Simulation summary

orthorhombic In4PdCa [Pmma]; DFT-r2SCAN; unit cell volume: 284.2 Å³; number of atoms in the cell: 12